First-principles data

[r²SCAN] tetragonal MnPd4Ag3 (I4/mmm, No. 139): site moments (Mn) = 4.23 μB, site moments (Pd) = 0.10 μB
[r²SCAN] Sr2MgAu2 (P4/mbm): states at Fermi level with spin-orbit coupling = 0.57 per eV per atom
[HSE03] hexagonal InAg (P6_3/mmc, No. 194) (remark: without LO-TO splitting): highest zone-center phonon = 166 cm⁻¹
[r2SCAN+SOC] tetragonal TiNiRhSn (I-4m2, No. 119): spin magnetisation = 0.20 T